First-principles data

formula, space group, method, remark, result
Sr2Ag4AuZn3, P-4m2, DFT-r2SCAN, -, conventional cell volume 221.1 Å³; number of formula units Z 1
BaCa3Zn2, P4mm, BLYP, -, conventional cell volume (6 atoms) 197.8 Å³; volume per atom 32.96 Å³
La2Y2PSbBi2, P2/m, DFT-PBEsol, -, conventional cell volume 241.1 Å³; number of atoms in the cell 8; volume per atom 30.13 Å³
CeZnGeO, P4/nmm, DFT-r2SCAN, -, conventional cell volume (Z = 2) 139.4 Å³
InCu3O2, Cmce, MACE-MPA-0 (machine-learned potential), doubtful: it relaxed to a cell whose proportions differ from the given one's by over 8%, conventional cell volume (Z = 4) 384.1 Å³
In2AsPS6, Pmmn, DFT-PBEsol, -, conventional cell volume 463.8 Å³; number of atoms in the cell 20
rutile TiO2, P42/mnm, rigid-ion Morse (force field), -, conventional cell volume (Z = 2) 62.80 Å³
Ta3NbW2Ru2, Pmm2, MACE-MPA-0 (machine-learned potential), -, conventional cell volume (8 atoms) 132.5 Å³
ScGa4N5, P3m1, DFT-r2SCAN, -, conventional cell volume 912.8 Å³; number of formula units Z 8; volume per atom 11.41 Å³
Ni3Si, Pm-3m, GFN1-xTB (tight binding), -, conventional cell volume 50.63 Å³; number of atoms in the cell 4; volume per atom 12.66 Å³
β-cristobalite-type GeO2, I-42d, DFT-HSE06, -, conventional cell volume 198.2 Å³; number of atoms in the cell 12
KLiTa2O6, Pmm2, DFT-PBEsol, -, conventional cell volume (10 atoms) 125.6 Å³
LiYCu2O4, I4/mmm, r2SCAN+U, -, conventional cell volume 172.0 Å³; number of atoms in the cell 16
C12H18Fe3N4O18, P-1, r2SCAN+U+rVV10, -, conventional cell volume (Z = 1) 499.9 Å³
Fe3IrN, Pm-3m, DFT-PBE, -, conventional cell volume 55.75 Å³; number of atoms in the cell 5; volume per atom 11.15 Å³
ZnSe2O5, Pbcn, r2SCAN+rVV10, -, conventional cell volume (32 atoms) 422.1 Å³